First-principles data

When HfLi4Mn3S8 (R-3m) is calculated with r²SCAN, the magnetic moment is 0.24 μB/atom.
We ran r²SCAN+U on CNa2O7SV (P21/m) and found that its magnetic moment is 0.00 μB/atom.
When Cr3Ni5 (Cmmm) is calculated with r²SCAN, the magnetic moment is 0.55 μB/atom.
When Au5Mn2 (C2/m) (ferromagnetic order) is calculated with SCAN+rVV10, the magnetic moment is 1.24 μB/atom.
When KTeTl (Pnma) is calculated with r²SCAN+rVV10, the magnetic moment is 0.00 μB/atom.
We ran HSE on Ti2ON2 (P1) and found that its magnetic moment is 0.00 μB/atom.
We ran r²SCAN on Ir9HgSn8Sb2 (P-3m1) and found that its magnetic moment is 0.00 μB/atom.
When Co3Ge2Mn (P-3m1) is calculated with r²SCAN, the magnetic moment is 1.01 μB/atom.
We ran r²SCAN+SOC on Co (R-3m) and found that its magnetic moment is 1.78 μB/atom. As measured, Co (P63/mmc) has a saturation moment per atom of 1.7 μB (bulk).
When CoO6SrTe (C2) is calculated with r²SCAN+U, the magnetic moment is 0.00 μB/atom.
We ran r²SCAN on Co5Sc (F-43m) and found that its magnetic moment is 1.31 μB/atom.
We ran r²SCAN+rVV10 on BaCu2Sn2 (C2/m) and found that its magnetic moment is 0.00 μB/atom.
When O12Sc6Tc (R-3) is calculated with r²SCAN, the magnetic moment is 0.00 μB/atom.
When MnPbPd2 (Fm-3m) ((001) in-plane biaxial strain of +2.4%) is calculated with r²SCAN, the magnetic moment is 1.12 μB/atom.
When ilmenite-type TiSnO3 (R-3) is calculated with r²SCAN+rVV10, the magnetic moment is 0.00 μB/atom.
We ran r²SCAN on GdTaO3 (P21) and found that its magnetic moment is 0.00 μB/atom.
When CuMnPt2 (P4/mmm) is calculated with r²SCAN, the magnetic moment is 0.00 μB/atom.
We ran r²SCAN+U on Ba4FeNbO8 (Cmmm) and found that its magnetic moment is 0.00 μB/atom.
When C11b PdZr2 is calculated with GGA-PBEsol, the magnetic moment is 0.00 μB/atom.
We ran MS-PBEl on HfMoO6Ta2 (R3) and found that its magnetic moment is 0.00 μB/atom.
We ran DFT-LDA on 2H-VTe2 (P63/mmc) and found that its magnetic moment is 0.20 μB/atom.
We ran r²SCAN on B4CaRe4 (P42/n) and found that its magnetic moment is 0.00 μB/atom.
When CuGa4Rh2 (R3m) is calculated with r²SCAN, the magnetic moment is 0.00 μB/atom.
When CrAgIn8 (R-3m) is calculated with r²SCAN (remark: the magnetic order is undecided), the magnetic moment is 0.00 μB/atom.
We ran r²SCAN on ZrSn3O8 (Pmmm) and found that its magnetic moment is 0.00 μB/atom.
We ran rMS-RPBEl on Co4Ge3Nb (I4/mmm) and found that its magnetic moment is 0.36 μB/atom.
When VMnCoPt (Pmmm) is calculated with PBEsol+SOC (remark: doubtful), the magnetic moment is 0.32 μB/atom.
We ran rVV10 on AuCu3-type Al3Pu ((001) in-plane biaxial strain of +4.5%) and found that its magnetic moment is 0.00 μB/atom.
When Al2MnO8Te (Cmmm) is calculated with r²SCAN+U, the magnetic moment is 0.00 μB/atom.
We ran r²SCAN on KO6Os2 (Fd-3m) and found that its magnetic moment is 0.00 μB/atom.
We ran SCAN+rVV10 on Co7Fe (P-6m2) and found that its magnetic moment is 1.86 μB/atom.
We ran r²SCAN+U on Tl2Cu(SeO4)2·6H2O Tutton's salt and found that its magnetic moment is 0.03 μB/atom.